DFT results

Calculations on CaNd$_3$ON$_3$ (P4/mmm) (temperature: 600) with scattering in proportion to the density of states in PBE with spin-orbit coupling yield a Seebeck coefficient without doping at 600 K, with scattering in proportion to the density of states of -85 μV/K.